Pm-3m ScAl3(111) on Fm-3m Rh2P(111) | r2SCAN+rVV10 | work of separation 2.97 J/m² | shortest distance across 2.34 Å | contact potential -0.33 eV